Simulation summary

Task: estimate the r2SCAN+rVV10 result for CdBaP [C2/m].
Answer: me* (DOS) 0.45 m_e, conduction-band effective DOS at room temperature 7.5e+18 cm^-3, energy distance from the lowest conduction band to the next 0.94 eV, effective hole mass 1.5 m_e, hole DOS effective mass 2.3 m_e and Nv at room temperature 8.8e+19 cm^-3

Task: estimate the r2SCAN result for AgSnSeF [P4/nmm].
Answer: me* (DOS) 0.81 m_e, conduction-band effective DOS at room temperature 1.8e+19 cm^-3, energy distance from the lowest conduction band to the next 0.64 eV, effective hole mass 0.57 m_e, hole DOS effective mass 4.6 m_e and Nv at room temperature 2.5e+20 cm^-3

Task: estimate the r2SCAN+rVV10 result for C17H15BrO4 [P-1].
Answer: me* (DOS) 10 m_e, conduction-band effective DOS at room temperature 8.2e+20 cm^-3, energy distance from the lowest conduction band to the next 0.03 eV, effective hole mass 8.4 m_e, hole DOS effective mass 7.3 m_e and Nv at room temperature 5e+20 cm^-3

Q: What does r2SCAN give for Cu3Ti(PO4)4 [Pm]?
A: The me* (DOS) is 2.9 m_e, the conduction-band effective DOS at room temperature is 1.2e+20 cm^-3, the CB1–CB2 separation within the CBM spin channel is 0.08 eV, the effective hole mass is 2.8 m_e, the hole DOS effective mass is 7.0 m_e and the Nv at room temperature is 4.7e+20 cm^-3.

Task: estimate the r2SCAN+rVV10 result for BaK3I4 [P6_3/mmc].
Answer: me* (DOS) 0.33 m_e, conduction-band effective DOS at room temperature 4.8e+18 cm^-3, CB1–CB2 separation within the CBM spin channel 0.00 eV, energy distance to the bottom of the conduction band of opposite spin 0.25 eV, effective hole mass 0.78 m_e and hole DOS effective mass 1.2 m_e

Task: estimate the r2SCAN+rVV10 result for GaCa11Sb9 [Iba2].
Answer: me* (DOS) 5.3 m_e, conduction-band effective DOS at room temperature 3.1e+20 cm^-3, energy distance from the lowest conduction band to the next 0.00 eV, effective hole mass 0.49 m_e, hole DOS effective mass 1.5 m_e and Nv at room temperature 4.7e+19 cm^-3

Q: What does r2SCAN+rVV10 give for ReNaH2Cl8 [P-1]?
A: The me* (DOS) is 7.4 m_e, the conduction-band effective DOS at room temperature is 5e+20 cm^-3, the CB1–CB2 separation within the CBM spin channel is 0.70 eV, the effective hole mass is 2.7 m_e, the hole DOS effective mass is 6.3 m_e and the Nv at room temperature is 3.9e+20 cm^-3.

Task: estimate the r2SCAN+rVV10 result for CuLaCaSe3 [Cmcm].
Answer: me* (DOS) 1.1 m_e, conduction-band effective DOS at room temperature 2.9e+19 cm^-3, energy distance from the lowest conduction band to the next 0.20 eV, effective hole mass 1.6 m_e, hole DOS effective mass 2.2 m_e and Nv at room temperature 8.4e+19 cm^-3

Task: estimate the r2SCAN result for NdPS [Pnma].
Answer: me* (DOS) 0.33 m_e, conduction-band effective DOS at room temperature 4.7e+18 cm^-3, energy distance from the lowest conduction band to the next 0.33 eV, effective hole mass 2.4 m_e, hole DOS effective mass 3.2 m_e and Nv at room temperature 1.5e+20 cm^-3

Q: What does r2SCAN+rVV10 give for C15H10MnO7 [C2/c]?
A: The me* (DOS) is 3.4 m_e, the conduction-band effective DOS at room temperature is 1.6e+20 cm^-3, the CB1–CB2 separation within the CBM spin channel is 0.19 eV, the effective hole mass is 24 m_e, the hole DOS effective mass is 8.9 m_e and the Nv at room temperature is 6.7e+20 cm^-3.

Task: estimate the r2SCAN result for Gd(CO3)F [P-62m].
Answer: me* (DOS) 42 m_e, conduction-band effective DOS at room temperature 6.9e+21 cm^-3, CB1–CB2 separation within the CBM spin channel 0.00 eV, energy distance to the bottom of the conduction band of opposite spin 1.30 eV, effective hole mass 2.6 m_e and hole DOS effective mass 6.7 m_e

Task: estimate the r2SCAN+rVV10 result for C9H8CuN4O3 [P-1].
Answer: me* (DOS) 13 m_e, conduction-band effective DOS at room temperature 1.1e+21 cm^-3, CB1–CB2 separation within the CBM spin channel 0.01 eV, energy distance to the bottom of the conduction band of opposite spin 0.67 eV, effective hole mass 13 m_e and hole DOS effective mass 6.9 m_e

Task: estimate the r2SCAN result for SnCu3Cs2F12 [R-3m].
Answer: me* (DOS) 3.6 m_e, conduction-band effective DOS at room temperature 1.7e+20 cm^-3, CB1–CB2 separation within the CBM spin channel 0.69 eV, energy distance to the bottom of the conduction band of opposite spin 0.48 eV, effective hole mass 6.3 m_e and hole DOS effective mass 4.0 m_e

Task: estimate the r2SCAN+rVV10 result for P4O7Se [P-1].
Answer: me* (DOS) 2.7 m_e, conduction-band effective DOS at room temperature 1.1e+20 cm^-3, energy distance from the lowest conduction band to the next 0.07 eV, effective hole mass 4.0 m_e, hole DOS effective mass 4.0 m_e and Nv at room temperature 2e+20 cm^-3

Task: estimate the r2SCAN result for ordered KLi2Sb0.5As0.5 [Pmm2].
Answer: me* (DOS) 0.29 m_e, conduction-band effective DOS at room temperature 4e+18 cm^-3, energy distance from the lowest conduction band to the next 0.62 eV, effective hole mass 0.49 m_e, hole DOS effective mass 1.1 m_e and Nv at room temperature 2.9e+19 cm^-3

Task: estimate the r2SCAN+U result for Rb2KMoO4 [C2].
Answer: me* (DOS) 0.91 m_e, conduction-band effective DOS at room temperature 2.2e+19 cm^-3, CB1–CB2 separation within the CBM spin channel 0.23 eV, effective hole mass 8.4 m_e, hole DOS effective mass 7.7 m_e and Nv at room temperature 5.4e+20 cm^-3

Q: What does r2SCAN give for Pa2CrCdO8 [I-4]?
A: The me* (DOS) is 7.7 m_e, the conduction-band effective DOS at room temperature is 5.4e+20 cm^-3, the CB1–CB2 separation within the CBM spin channel is 0.00 eV, the energy distance to the bottom of the conduction band of opposite spin is 0.41 eV, the effective hole mass is 5.7 m_e and the hole DOS effective mass is 6.9 m_e.

Q: What does r2SCAN+U give for MoK2Cl2F4 [C2/m]?
A: The me* (DOS) is 11 m_e, the conduction-band effective DOS at room temperature is 8.7e+20 cm^-3, the CB1–CB2 separation within the CBM spin channel is 2.14 eV, the energy distance to the bottom of the conduction band of opposite spin is 1.06 eV, the effective hole mass is 9.7 m_e and the hole DOS effective mass is 8.0 m_e.

Q: What does r2SCAN give for AuCa2N [R-3m]?
A: The me* (DOS) is 0.57 m_e, the conduction-band effective DOS at room temperature is 1.1e+19 cm^-3, the energy distance from the lowest conduction band to the next is 1.51 eV, the effective hole mass is 6.9 m_e, the hole DOS effective mass is 26 m_e and the Nv at room temperature is 3.4e+21 cm^-3.

Task: estimate the r2SCAN result for NaLi2USe4 [I4/mmm].
Answer: me* (DOS) 4.9 m_e, conduction-band effective DOS at room temperature 2.8e+20 cm^-3, CB1–CB2 separation within the CBM spin channel 0.06 eV, effective hole mass 0.73 m_e, hole DOS effective mass 2.6 m_e and Nv at room temperature 1.1e+20 cm^-3

Task: estimate the r2SCAN+rVV10 result for RbCs2Br3 [Immm].
Answer: me* (DOS) 0.38 m_e, conduction-band effective DOS at room temperature 5.9e+18 cm^-3, energy distance from the lowest conduction band to the next 1.25 eV, effective hole mass 3.7 m_e, hole DOS effective mass 12 m_e and Nv at room temperature 1.1e+21 cm^-3

Q: What does r2SCAN give for BiAlGeO5 [Pbam]?
A: The me* (DOS) is 0.57 m_e, the conduction-band effective DOS at room temperature is 1.1e+19 cm^-3, the energy distance from the lowest conduction band to the next is 1.16 eV, the effective hole mass is 1.4 m_e, the hole DOS effective mass is 1.4 m_e and the Nv at room temperature is 4e+19 cm^-3.

Task: estimate the r2SCAN+rVV10 result for BiTlNa2Br6 [R3].
Answer: me* (DOS) 7.8 m_e, conduction-band effective DOS at room temperature 5.5e+20 cm^-3, energy distance from the lowest conduction band to the next 0.00 eV, effective hole mass 1.2 m_e, hole DOS effective mass 1.1 m_e and Nv at room temperature 2.9e+19 cm^-3

Task: estimate the r2SCAN+rVV10 result for Mg4MnTe5 [I-4].
Answer: me* (DOS) 1.7 m_e, conduction-band effective DOS at room temperature 5.7e+19 cm^-3, CB1–CB2 separation within the CBM spin channel 0.00 eV, effective hole mass 1.7 m_e, hole DOS effective mass 4.4 m_e and Nv at room temperature 2.3e+20 cm^-3